Calculated properties

| Formula | Symmetry | Case | Method | Remark | Final-state energy for H$_{2}$ dissociation onto adjacent sites (r2SCAN) [eV] | TS energy for H$_{2}$ bond scission calculated with the r2SCAN meta-GGA [eV] |
|---|---|---|---|---|---|---|
| ZrHg2 | I4/mmm | (001) surface | r2SCAN meta-GGA | on (001), next to Hg and Zr | 1.08 | 1.13 |